{"compound": "In2GaAlN4", "space_group": "I-4", "method": "PBE", "unit cell volume [Å³]": 214.3, "number of formula units Z": 2}
{"compound": "IrNb", "space_group": "P4/mmm, no. 123", "method": "PBE", "unit cell volume (2 atoms) [Å³]": 32.19}
{"compound": "Nb2HfN", "space_group": "P4/nmm, no. 129", "method": "PET-OMat-S (machine-learned potential)", "unit cell volume [Å³]": 122.4, "number of atoms in the cell": 8}
{"compound": "ZnMg2O3", "space_group": "P6_3/mmc, no. 194", "method": "rigid-ion Morse (force field)", "unit cell volume (12 atoms) [Å³]": 133.3}
{"compound": "ScCdInC2", "space_group": "P-4m2", "method": "PBE", "unit cell volume (Z = 1) [Å³]": 86.73, "volume per atom [Å³]": 17.35}
{"compound": "Al2GaInSc8N12", "space_group": "P-1, no. 2", "method": "MACE-MPA-0+D3(BJ) (machine-learned potential)", "unit cell volume [Å³]": 256.5, "number of formula units Z": 1, "volume per atom [Å³]": 10.69}
{"compound": "Cd5ZnS5Te", "space_group": "Cm", "method": "HSE06", "unit cell volume (Z = 2) [Å³]": 568.4}
{"compound": "SnHf2S2Se4", "space_group": "P3m1, no. 156", "method": "HSE06+D3(BJ)", "unit cell volume (9 atoms) [Å³]": 206.0, "volume per atom [Å³]": 22.89}
{"compound": "Ba2CuSe3", "space_group": "P-6", "method": "PBE", "unit cell volume (6 atoms) [Å³]": 242.4}
{"compound": "SrZr4SbN2", "space_group": "Cmcm", "method": "r2SCAN", "unit cell volume [Å³]": 644.5, "number of atoms in the cell": 32}
{"compound": "NbTaN", "space_group": "P3m1, no. 156", "method": "r2SCAN", "unit cell volume (Z = 1) [Å³]": 40.95}
{"compound": "Ni2Mn3", "space_group": "P4/mmm, no. 123", "method": "r2SCAN", "remark": "doubtful", "unit cell volume (Z = 2) [Å³]": 129.3}
{"compound": "Ga4V2Ca", "space_group": "I4/mmm, no. 139", "method": "PBEsol", "unit cell volume [Å³]": 222.6, "number of formula units Z": 2, "volume per atom [Å³]": 15.90}
{"compound": "InAlPAs", "space_group": "Pmm2", "method": "TPSS", "unit cell volume (4 atoms) [Å³]": 98.34}
{"compound": "GaBPSb", "space_group": "P3m1, no. 156", "method": "r2SCAN", "unit cell volume (Z = 1) [Å³]": 76.92, "volume per atom [Å³]": 19.23}
{"compound": "TiN (titanium nitride)", "space_group": "F-43m, no. 216", "method": "LDA", "unit cell volume [Å³]": 92.08, "number of formula units Z": 4}
{"compound": "GaIn3", "space_group": "Pm-3m, no. 221", "method": "PET-OMAD-S (machine-learned potential)", "unit cell volume [Å³]": 95.20, "number of formula units Z": 1}
{"compound": "As2TeO8", "space_group": "P4_1, no. 76", "method": "r²SCAN+rVV10", "unit cell volume [Å³]": 524.5, "number of atoms in the cell": 44}
{"compound": "Ba3ZrHf2O9", "space_group": "P4/mmm", "method": "PBE", "unit cell volume [Å³]": 223.0, "number of atoms in the cell": 15}
{"compound": "LiC", "space_group": "Immm, no. 71", "method": "PET-OMat-S (machine-learned potential)", "unit cell volume [Å³]": 93.71, "number of formula units Z": 4}
{"compound": "CsRb3Zn2Pb2", "space_group": "Pm", "method": "r2SCAN", "unit cell volume [Å³]": 334.6, "number of formula units Z": 1, "volume per atom [Å³]": 41.83}
{"compound": "SnInCu6", "space_group": "P4/mmm, no. 123", "method": "MACE-MPA-0 (machine-learned potential)", "unit cell volume [Å³]": 115.3, "number of atoms in the cell": 8}
{"compound": "GaAlPAs", "space_group": "R3m, no. 160", "method": "GFN1-xTB (tight binding)", "unit cell volume (hexagonal axes, 12 atoms) [Å³]": 266.4}
{"compound": "bcc vanadium", "method": "LDA", "unit cell volume (2 atoms) [Å³]": 25.09}